Calculated properties

With r²SCAN+rVV10, we obtain for CuTeSeCl (P21/c) a mean Bader charge (Cu) of 0.50 e, a mean Bader charge (Te) of 0.47 e, a mean Bader charge (Se) of -0.33 e and a mean Bader charge (Cl) of -0.65 e. With r2SCAN, we obtain for Cu3Se2Br (Cc) a mean Bader charge (Cu) of 0.53 e, a mean Bader charge (Se) of -0.54 e and a mean Bader charge (Br) of -0.50 e.